DFT results

formula; space group; case; functional; median heat-carrier MFP [nm]; v_median of heat-carrying phonons [km s⁻¹]; thermal-conductivity-weighted median phonon lifetime [ps]
Ga4SnO8; C2/m; 300 K; r2SCAN meta-GGA; 56; 3.3; 16
BiInIrO6; P-31c; 300 K; r2SCAN meta-GGA; 5.7; 1.9; 4.0